First-principles data

crystal & space group & method & result \\
\hline
Nd3MnBi5 & P63/mcm & r²SCAN+rVV10 & elastic constant (C11) 91.1 GPa; elastic constant (C12) 52.5 GPa; elastic constant (C13) 36.1 GPa; elastic constant (C33) 104 GPa; elastic constant (C44) 12.7 GPa \\
Mg$_{2}$Cu$_{2}$In & P4/mbm, tetragonal & DFT (r2SCAN) & elastic constant (C11) 139 GPa; elastic constant (C12) 37.4 GPa; elastic constant (C13) 56.9 GPa; elastic constant (C33) 77.3 GPa; elastic constant (C44) 48.1 GPa; elastic constant (C66) 42.4 GPa \\
Li(H$_{2}$SeO$_{3}$)(HSeO$_{3}$) & Pc, monoclinic & DFT (r2SCAN) & elastic constant (C46) 0.0 GPa \\
AgBi$_{3}$O$_{2}$(PO$_{4}$)$_{2}$ & P1, triclinic & DFT (r2SCAN) & elastic constant (C24) 10.0 GPa; elastic constant (C25) -1.7 GPa; elastic constant (C26) -14.0 GPa; elastic constant (C34) -4.7 GPa; elastic constant (C35) -15.9 GPa; elastic constant (C36) 17.7 GPa \\
Sr$_{2}$Rh$_{3}$PdSn$_{4}$ & P$\bar{4}$m2, tetragonal & DFT (r2SCAN) & elastic constant (C11) 132 GPa; elastic constant (C12) 61.9 GPa; elastic constant (C13) 87.6 GPa; elastic constant (C33) 119 GPa; elastic constant (C66) 9.0 GPa \\
SrLa$_{3}$Al$_{2}$ & Pmc2$_{1}$, orthorhombic & DFT (r2SCAN) & elastic constant (C11) 67.5 GPa; elastic constant (C12) 29.0 GPa; elastic constant (C13) 22.4 GPa; elastic constant (C22) 52.0 GPa; elastic constant (C23) 24.6 GPa; elastic constant (C33) 55.3 GPa \\
CaRu$_{4}$As$_{12}$ & Im$\bar{3}$, cubic & DFT (r2SCAN) & elastic constant (C11) 236 GPa; elastic constant (C12) 81.7 GPa; elastic constant (C44) 70.6 GPa \\
K$_{3}$GaO$_{3}$ & C2/m, monoclinic & DFT (r2SCAN) & elastic constant (C46) 7.5 GPa \\